| Formula | Symmetry | Functional | Remark | d ln M/d ln V | Modulus of hydrostatic compression [GPa] |
|---|---|---|---|---|---|
| PrScSi (praseodymium scandium silicide) | No. 139 | r²SCAN | 4f moments left out | 0.13 | 70.1 |